Computed values

Within r2SCAN, AsNO (I2₁2₁2₁, orthorhombic) is found to have a lowest optical phonon at the zone centre (negative if imaginary) of 187.8 cm⁻¹, a mean linear thermal expansion coefficient at 300 K of 5.479 10⁻⁶/K, a mean Grüneisen parameter at 300 K of 0.383, a heat capacity at constant pressure at 300 K of 50.91 J/(mol K) and an entropy at 298.15 K of 51.42 J/(mol K). Al4PAs2Sb (Pmm2) was studied in r2SCAN, where its lowest optical phonon at the zone centre (negative if imaginary) equals 76.12 cm⁻¹, its mean linear thermal expansion coefficient at 300 K equals 4.251 10⁻⁶/K, its mean Grüneisen parameter at 300 K equals 0.610, its heat capacity at constant pressure at 300 K equals 175.04 J/(mol K) and its entropy at 298.15 K equals 211.12 J/(mol K). wurtzite magnesium sulfide (MgS) (hexagonal wurtzite as starting point) was studied in PBEsol, where its lowest optical phonon at the zone centre (negative if imaginary) equals 85.30 cm⁻¹, its mean linear thermal expansion coefficient at 300 K equals 3.934 10⁻⁶/K, its mean Grüneisen parameter at 300 K equals 0.423, its heat capacity at constant pressure at 300 K equals 43.94 J/(mol K) and its entropy at 298.15 K equals 52.18 J/(mol K). As measured, MgS (Fm-3m) has a heat capacity of 45.6 J/(mol K) (298 K). As measured, MgS (cubic, Fm-3m) has a linear thermal expansion coefficient of 14.6 10⁻⁶/K. As measured, MgS (niningerite, Fm-3m) has a standard entropy of 50.3 J/(mol K) (298.15 K). Within r2SCAN, In₃NPAs (Imm2, orthorhombic) is found to have a lowest optical phonon at the zone centre (negative if imaginary) of 50.08 cm⁻¹, a mean linear thermal expansion coefficient at 300 K of 4.715 10⁻⁶/K, a mean Grüneisen parameter at 300 K of 0.685, a heat capacity at constant pressure at 300 K of 134.76 J/(mol K) and an entropy at 298.15 K of 192.06 J/(mol K).